Calculated properties

Formula; Space group; Method; Result
Cd(C6H6PO2)Cl·H2O; C2/c; r²SCAN+rVV10; unit cell volume (160 atoms) 1707 Å³
CaBi2O4; C2/m; DFT (LDA); "unit cell volume 228.4 Å³; number of formula units Z 2; volume per atom 16.31 Å³"
CoPtO3; R-3; DFT (r2SCAN); "cell volume (hexagonal axes) 320.4 Å³; number of formula units Z 6"
Ta2NbO6; Immm; DFT (r2SCAN); "cell volume 476.3 Å³; number of formula units Z 4"
MoTiN; Pmn21; DFT (PBE); "volume of the conventional unit cell 72.87 Å³; number of atoms in the cell 6"
C14H18BrClN2; P-1; r²SCAN+rVV10; "unit cell volume (72 atoms) 686.9 Å³; volume per atom 9.540 Å³"
La4HfN5; I4; DFT (r2SCAN); "conventional cell volume 342.8 Å³; number of atoms in the cell 20"
InAlO3; C2/m; hybrid DFT (HSE06); "conventional cell volume 235.2 Å³; number of formula units Z 4; volume per atom 11.76 Å³"